crystal	space group	method	specific heat at constant volume at 298 K [J/g·K]
Co1 F6 Ir1	R-3, No. 148	r²SCAN+U	0.448